Calculated properties

rev-vdW-DF2 run on BaCO3 in No. 160 finished: volume of the conventional unit cell (hexagonal axes, Z = 3) = 219.6 Å³
PBEsol run on HgZn4S4Se in R3m finished: volume of the conventional unit cell (hexagonal axes) = 630.7 Å³, number of atoms in the cell = 30
r2SCAN run on Mg5Ga4 in C2/m finished: volume of the conventional unit cell = 359.8 Å³, number of formula units Z = 2
r²SCAN+rVV10 run on SrPbSe2 in P4/mmm finished: volume of the conventional unit cell (Z = 1) = 118.7 Å³